Task: estimate the r2SCAN meta-GGA result for TiMnRuAl (F4̄3m).
Answer: compression modulus 135 GPa

Q: What does r2SCAN meta-GGA give for FeRh₃ (I4/mmm)?
A: The compression modulus is 244 GPa.

Task: estimate the r2SCAN+U result for NiGa2SnO6 (R3).
Answer: compression modulus 204 GPa

Q: What does r2SCAN meta-GGA give for Li₃Sc₅Te₈ (R3̄m)?
A: The compression modulus is 47 GPa.

Q: What does r2SCAN+rVV10 give for AgIn₃P₂Te₂ (P4̄m2)?
A: The compression modulus is 56 GPa.

Task: estimate the r2SCAN meta-GGA result for Zr₂TaNb₂Mn₆Fe₂Al₂ (I4̄).
Answer: compression modulus 105 GPa

Task: estimate the r2SCAN meta-GGA result for AgPdO3 (Cmmm).
Answer: compression modulus 178 GPa

Q: What does r2SCAN meta-GGA give for Ba2NiCuN (P4/mmm)?
A: The compression modulus is 58 GPa.

Task: estimate the r2SCAN meta-GGA result for Ho₂InGe₂ (P4/mbm).
Answer: compression modulus 75 GPa

Task: estimate the r2SCAN meta-GGA result for Nb₂Ge (I4/mcm).
Answer: compression modulus 189 GPa

Q: What does DFT (PBEsol) give for K₂HgTe (Fm3̄m)?
A: The compression modulus is 17 GPa.

Q: What does r2SCAN meta-GGA give for SrCaAl₂ (Amm2)?
A: The compression modulus is 32 GPa.

Task: estimate the DFT (PBEsol) result for Cu₄Si (I4/m).
Answer: compression modulus 168 GPa

Q: What does r2SCAN meta-GGA give for BaIrO5 (P-1)?
A: The compression modulus is 63 GPa.

Task: estimate the r2SCAN meta-GGA result for Sc₃PdGa₃Ge₂ (P6̄2m).
Answer: compression modulus 102 GPa

Q: What does r2SCAN meta-GGA give for La₃ThO₆I (Cmcm)?
A: The compression modulus is 58 GPa.